We ran an independent-particle absorption spectrum (r2SCAN, shifted to G0W0's gap) on Ca4Mg3H14 (P-62m) (gap: G0W0, wavelength: 589, thickness: 500) and found that its calculated offset of the absorption edge above Eg is 0.18 eV, its optical constant n at 589 nm is 1.88 and its Δn(589 nm) is 0.050.
We ran an independent-particle absorption spectrum (r2SCAN, shifted to HSE06's gap) on BiScO₄ (No. 65) and found that its calculated offset of the absorption edge above Eg is 0.65 eV.
When hexagonal Li₂O₂ (No. 194) (gap: HSE06, wavelength: 589, thickness: 500) is calculated with an independent-particle absorption spectrum (r2SCAN, shifted to HSE06's gap), the calculated offset of the absorption edge above Eg is 0.02 eV, the optical constant n at 589 nm is 1.66 and the Δn(589 nm) is 0.338.
When Sr₃GeO₅ (No. 108) is calculated with an independent-particle absorption spectrum (r2SCAN, shifted to HSE06's gap), the calculated offset of the absorption edge above Eg is 0.25 eV, the Δn(589 nm) is 0.018 and the optical constant n at 589 nm is 1.83.
We ran an independent-particle absorption spectrum (r2SCAN+rVV10, shifted to HSE06's gap) on SrSc₂S₄ (No. 62) and found that its calculated offset of the absorption edge above Eg is 0.61 eV, its Δn(589 nm) is 0.101 and its optical constant n at 589 nm is 2.69.
When Hg2MoO4 (P2/c) is calculated with an independent-particle absorption spectrum (r2SCAN, shifted to HSE06's gap), the calculated offset of the absorption edge above Eg is 0.52 eV, the Δn(589 nm) is 0.434 and the optical constant n at 589 nm is 2.24.
When YMoO₃ (No. 62) (gap: HSE06, wavelength: 589, thickness: 500) is calculated with an independent-particle absorption spectrum (r2SCAN+U, shifted to HSE06's gap), the calculated offset of the absorption edge above Eg is 0.30 eV, the optical constant n at 589 nm is 2.35 and the Δn(589 nm) is 0.105.